Calculated properties

| compound | symmetry | case | theory | remark | result |
|---|---|---|---|---|---|
| HfMoCN | P31m | point defect W_Mo (3-fold site), sublattice concentration 1/9 | r2SCAN+SOC | - | N(E) within ~0.4 eV of EF 0.400 states/eV per atom |
| Ba₃CaGe₂O₉ | P-3m1 | - | r2SCAN | - | N(E) within ~0.4 eV of EF 0.717 states/eV per atom |
| Ba₈RhPtAg₂ | P2/m | point defect Rhᵢ⁰, 24-atom host supercell | r2SCAN+SOC | - | N(E) within ~0.4 eV of EF 0.606 states/eV per atom |
| ZrNbTa₂SiGe | Imm2 | - | AM05 | - | N(E) within ~0.4 eV of EF 0.466 states/eV per atom |
| La₂Rh₃Zn | R-3m | point defect Cu_Zn, sublattice concentration 1/4 | r2SCAN | - | N(E) within ~0.4 eV of EF 0.470 states/eV per atom |
| ZrS | P4/nmm | point defect Mg_Zr, x_Mg = 5% | HSE12s | - | N(E) within ~0.4 eV of EF 0.445 states/eV per atom |
| Ca₃Pd₂ | R-3 | point defect La_Ca (14-fold site), sublattice concentration 1/18 | PBEsol | - | N(E) within ~0.4 eV of EF 0.443 states/eV per atom |
| ScTe₂ | C2/m | - | r2SCAN | - | N(E) within ~0.4 eV of EF 0.330 states/eV per atom |
| SrCaAu₂Sn₂ | P-3m1 | - | HSE06 | doubtful | N(E) within ~0.4 eV of EF 0.293 states/eV per atom |
| Nb4V2CN5 | P3m1 | - | r2SCAN+SOC | - | N(E) within ~0.4 eV of EF 0.328 states/eV per atom |
| HfPt | P4/nmm | - | r2SCAN+SOC | - | N(E) within ~0.4 eV of EF 0.715 states/eV per atom |
| NbMo₂W | Ama2 | - | vdW-DF3-opt1 | - | N(E) within ~0.4 eV of EF 0.760 states/eV per atom |
| Nb4RuRhAl6 | P-3m1 | - | MS1 | doubtful: the average over energy may be far from the value at the Fermi level itself, and can even change the other way | N(E) within ~0.4 eV of EF 0.580 states/eV per atom |
| NdPt2 | Fd-3m | - | HSE06 | - | N(E) within ~0.4 eV of EF 1.200 states/eV per atom; spin polarization near the Fermi level 59.75 %; highest spin magnetic moment among all atomic sites 3.612 μ_B |
| LaRhAgGa₂ | Cmme | point defect Li_Ag, sublattice concentration 1/6 | AM05 | - | N(E) within ~0.4 eV of EF 0.553 states/eV per atom |
| Sr2Pd2Mn2SiGe3 | C2 | - | PBEsol | - | N(E) within ~0.4 eV of EF 0.575 states/eV per atom; spin polarization near the Fermi level 6.92 %; Hill-averaged shear modulus GH 44.59 GPa; polycrystalline Young's modulus (Hill) 113.1 GPa; highest Gamma-point phonon wavenumber of the calculated cell 326.7 1/cm; highest spin magnetic moment among all atomic sites 3.063 μ_B |